First-principles data

At the self-consistent phonons (a learned potential corrected by r2SCAN, on DFT's structure as the potential relaxed it when warm) level, Ag2CuSbO4 in #1 shows a F$_{vib}$(300 K, SCPH, r2SCAN-corrected MLIP) of -7.2 meV atom⁻¹, a volume at room temperature from SCPH with an r2SCAN-corrected machine-learned potential of 14.78 A^3/atom and a σ^A (300 K, SCPH, r²SCAN-corrected ML potential) of 0.308.